Crystal	Symmetry	Case	Functional	Longest Pb bond length in the first coordination shell [Å]	Strain component in the direction normal to (010) [%]
monoclinic Cs2PbBr4	C2/m, monoclinic	+1% biaxial strain in the (010) plane	r2SCAN meta-GGA	3.068	-0.816